DFT results

At the PET-OMat-S (machine-learned potential) level, Ta2Nb2C3 (I4/mmm) shows a unit cell volume of 177.4 Å³, a number of atoms in the cell of 14 and a volume per atom of 12.67 Å³.
At the PET-MAD-S 1.6 (machine-learned potential) level, B1 LiCl shows a cell volume (Z = 4) of 134.2 Å³.
At the GGA-PBE level, Ge2C (I-4m2) shows a volume of the conventional unit cell of 187.3 Å³ and a number of atoms in the cell of 12.
At the r2SCAN+rVV10 level, TlAuTe (Pmma) shows a cell volume V (6 atoms) of 181.4 Å³.
At the vdW-DF-cx level, H-phase Ti2CS shows a volume of the conventional unit cell (Z = 2) of 98.45 Å³.
At the r²SCAN level, Fe5Ir (Cmmm) shows a unit cell volume of 148.3 Å³ and a number of formula units Z of 2.
According to r²SCAN, Ti4AlGe6Si (I-4m2) has a volume of the unit cell (24 atoms) of 376.6 Å³.
According to r²SCAN, RbIn2Ga2P2 (Immm) has a unit cell volume (14 atoms) of 384.3 Å³.
At the BEEF-vdW level, VTe2 (P6_3mc) shows a unit-cell volume (6 atoms) of 165.4 Å³.
At the optB86b-vdW level, high-temperature GeSe2 shows a conventional cell volume (48 atoms) of 1394 Å³.
According to r²SCAN, AlGa3Sb4 (P-43m) has a unit cell volume of 231.2 Å³ and a number of atoms in the cell of 8.
At the r2SCANh level, Ni4In7SnO16 (P2/m) shows a unit cell volume of 347.2 Å³, a number of atoms in the cell of 28 and a volume per atom of 12.40 Å³.
At the PET-OMAD-S (machine-learned potential) level, HfZr2GeC4 (P3m1) shows a volume of the unit cell (8 atoms) of 120.3 Å³.
At the GGA-PBEsol level, Ga5Al2Sb7 (I-4m2) shows a cell volume V (28 atoms) of 806.5 Å³ and a volume per atom of 28.80 Å³.
According to MACE-MPA-0 (machine-learned potential), SnSiGe2O8 (Pmmm) has a unit-cell volume of 120.5 Å³, a number of formula units Z of 1 and a volume per atom of 10.04 Å³.
According to GGA-PBEsol, V2GeSn (R3m) has a unit cell volume (hexagonal axes, 12 atoms) of 222.8 Å³ and a volume per atom of 18.57 Å³.
According to SevenNet-l3i5 (machine-learned potential), TiMo3N4 (P2/m) has a unit cell volume (Z = 1) of 80.71 Å³ and a volume per atom of 10.09 Å³.
At the HSE level, Cu3Au-type PtNi3 shows a unit cell volume of 50.66 Å³ and a number of atoms in the cell of 4.
According to DFT-LDA, NbSb2O7F (Cmmm) has a unit cell volume of 269.5 Å³ and a number of atoms in the cell of 22.
According to r²SCAN, Hf2Ni3Ga5 (Cmc21) has a unit cell volume of 588.4 Å³ and a number of atoms in the cell of 40.
At the HSE level, CuHg2GaS4 (I-42m) shows a cell volume (Z = 2) of 356.2 Å³ and a volume per atom of 22.26 Å³.
According to rev-vdW-DF2, rock-salt TiC has a volume of the conventional unit cell (8 atoms) of 80.86 Å³ and a volume per atom of 10.11 Å³.
At the GGA-PBEsol level, rh-In2O3 shows a volume of the conventional unit cell (hexagonal axes, Z = 6) of 383.7 Å³.
At the r2SCAN+rVV10 level, Ba2YSb2 (Ibam) shows a unit-cell volume (20 atoms) of 815.8 Å³.
At the HSE level, weberite-type Y3TaO7 (C222_1) shows a volume of the conventional unit cell of 583.4 Å³, a number of atoms in the cell of 44 and a volume per atom of 13.26 Å³.
According to GGA-PBE, Ru2HgSi (P4/mmm) has a cell volume V of 60.28 Å³, a number of atoms in the cell of 4 and a volume per atom of 15.07 Å³.
At the r²SCAN level, In4TeS3 (Fmm2) shows a cell volume V of 898.4 Å³ and a number of formula units Z of 4.
At the GGA-PBEsol level, Zr2NbMo5 (C2/m) shows a unit cell volume of 267.4 Å³, a number of atoms in the cell of 16 and a volume per atom of 16.71 Å³.
According to HSE12, AgVF6 (R-3) has a unit cell volume (hexagonal axes) of 400.3 Å³ and a number of atoms in the cell of 24.
According to LAK, BaSrPt10 (P6/mmm) has a cell volume V of 239.9 Å³, a number of formula units Z of 1 and a volume per atom of 19.99 Å³.
At the r²SCAN level, NaCl-type SnSb shows a unit cell volume (8 atoms) of 231.4 Å³ and a volume per atom of 28.92 Å³.
At the r²SCAN level, Sc2Mn3Ni (R-3m) shows a cell volume (hexagonal axes) of 287.5 Å³ and a number of formula units Z of 3.